Calculated properties

1. Mo₂Co₃Ir₃ [Pm]: DFT-r2SCAN unit cell volume (Z = 1) 105.4 Å³, volume per atom 13.18 Å³
2. Mg₂Ti₃N₅ [P1̄]: DFT-r2SCAN unit cell volume 193.0 Å³, number of formula units Z 2
3. L12 Pt₃Cu: DFT-r2SCAN unit cell volume 57.68 Å³, number of formula units Z 1
4. CdGeAsP [I2₁2₁2₁]: SOGGA unit cell volume 372.1 Å³, number of formula units Z 4